DFT results

compound; space group; case; theory; result
BiInTi4; Cmmm, #65; -; DFT (r2SCAN); "plasma frequency 2.49 eV; √⟨v_F²⟩ 2.38 ×10⁵ m/s; bulk resistivity × electron mean free path 20.8 ×10⁻¹⁶ Ω m²; minimum plasma frequency 2.37 eV; maximum plasma frequency 2.61 eV; product of resistivity and electron mean free path along the most favourable axis 19.2 ×10⁻¹⁶ Ω m²"
C22H34Al2N2; P-1, #2; -; r2SCAN+rVV10; "H–C nearest-neighbor distance 1.08 Å; N–C nearest-neighbor distance 1.29 Å; NN C–C separation 1.38 Å; Al–C nearest-neighbor distance 1.99 Å"
chalcopyrite AGS; -; -; HSE06 with spin-orbit coupling where it matters, averaged at 300 K, over all directions; average hole effective mass (HSE06) 0.90 m_0
aluminium monotelluride (AlTe); P63/mmc, #194; temp. 300 K; r2SCAN+rVV10; "median mean free path of heat carriers 100 nm; median speed of heat-carrying phonons 1.9 km s⁻¹; median lifetime of heat-carrying phonons 48 ps"